Simulation summary

When CuTiCl6 (P-1, no. 2) is calculated with r2SCAN+U+rVV10, the conventional cell volume is 376.6 Å³ and the number of formula units Z is 2. When PtCu2Al (P2/m, no. 10) is calculated with revTPSS, the volume of the unit cell (Z = 1) is 51.90 Å³. We ran PBEsol on InGaBAlSb4 (Pm, no. 6) and found that its unit cell volume is 217.6 Å³ and its number of atoms in the cell is 8. When LaY3 (P-6m2, no. 187) is calculated with SevenNet-l3i5 (machine-learned potential), the cell volume V (4 atoms) is 135.2 Å³. When Na2Li2SnO4 (C2/m, no. 12) is calculated with LDA, the unit cell volume (Z = 2) is 208.0 Å³. When Nb3W3C5 (Cm, no. 8) is calculated with PET-MAD-S 1.6 (machine-learned potential), the unit cell volume (22 atoms) is 251.7 Å³. When ordered Hf0.25Zr0.75NbN (I4mm, no. 107) is calculated with r²SCAN, the unit cell volume (24 atoms) is 344.9 Å³. When BaGa(PO4)2 (C2/m, no. 12) is calculated with r²SCAN, the unit-cell volume is 323.3 Å³ and the number of atoms in the cell is 24. When WTi2Mo2C5 (R3m, no. 160) is calculated with PET-OMat-S (machine-learned potential), the unit cell volume (hexagonal axes) is 310.3 Å³, the number of atoms in the cell is 30 and the volume per atom is 10.34 Å³. We ran HSE06 on Sr2NbO4 (I4/mmm, no. 139) and found that its conventional cell volume (Z = 2) is 203.0 Å³. We ran PBEsol on SiC (P-6m2, no. 187) and found that its conventional cell volume is 18.07 Å³ and its number of formula units Z is 1. We ran HSE06 on ZnSc2O4 (Fd-3m) and found that its volume of the unit cell (Z = 8) is 666.4 Å³ and its volume per atom is 11.90 Å³. When BaSr6Ca (C2/m, no. 12) is calculated with r²SCAN, the cell volume is 895.5 Å³ and the number of formula units Z is 2. When IrRu (C2/m, no. 12) is calculated with HSEsol+SOC, the conventional cell volume (Z = 4) is 106.9 Å³. We ran LDA on 1T-PtSe2 (P-3m1, no. 164) and found that its conventional cell volume (3 atoms) is 60.14 Å³. We ran r2SCAN+SOC on Al2B4As3Sb3 (P3m1, no. 156) and found that its cell volume V is 227.7 Å³, its number of formula units Z is 1 and its volume per atom is 18.97 Å³. When Fe7Co4Ga (P-1, no. 2) is calculated with r²SCAN, the cell volume V (Z = 1) is 139.8 Å³. We ran OFR2 on RhPt (Pmmn, no. 59) and found that its conventional cell volume (4 atoms) is 57.36 Å³. We ran MACE-MPA-0 (machine-learned potential) on CaCu5-type YCu5 and found that its volume of the unit cell (Z = 1) is 90.98 Å³. When hexagonal LiI is calculated with PBEsol, the cell volume V (Z = 2) is 127.1 Å³. We ran r²SCAN on ordered Ge0.5Si0.5O2 (P-421m, no. 113) and found that its volume of the unit cell (12 atoms) is 102.4 Å³. When InTa3Bi5 (P6/mmm, no. 191) is calculated with CHGNet 0.3.0 (machine-learned potential), the unit cell volume (9 atoms) is 258.9 Å³ and the volume per atom is 28.77 Å³. When SiSn (R-3m) is calculated with r²SCAN, the conventional cell volume (hexagonal axes) is 325.0 Å³ and the number of formula units Z is 6. We ran r²SCAN on WV5N3 (P3m1) and found that its unit cell volume (9 atoms) is 96.51 Å³. When Y2PtAs2 (P63mc, no. 186) is calculated with r²SCAN, the unit cell volume (Z = 2) is 222.1 Å³. We ran HSE12 on MnPt3Ga2 (P-3m1, no. 164) (remark: not the ground state) and found that its volume of the unit cell (6 atoms) is 90.72 Å³ and its volume per atom is 15.12 Å³. When MoSi2 (Pnma, no. 62) is calculated with r²SCAN, the unit cell volume (12 atoms) is 169.2 Å³ and the volume per atom is 14.10 Å³. We ran N12 on ordered SrGa1.5Al0.5 (Cm, no. 8) and found that its unit-cell volume (12 atoms) is 272.6 Å³. We ran PET-MAD-S 1.6 (machine-learned potential) on Re2MoO9 (P4/mmm, no. 123) and found that its cell volume (12 atoms) is 159.5 Å³. When CaMgAg4 (F-43m, no. 216) is calculated with MACE-MPA-0 (machine-learned potential), the cell volume is 511.9 Å³, the number of formula units Z is 4 and the volume per atom is 21.33 Å³. We ran PET-OMat-S (machine-learned potential) on Al2V3Mo3 (Pmm2, no. 25) and found that its unit cell volume (8 atoms) is 117.7 Å³. When BAl2N3 (P3m1, no. 156) is calculated with PBEsol, the conventional cell volume is 53.89 Å³, the number of atoms in the cell is 6 and the volume per atom is 8.982 Å³.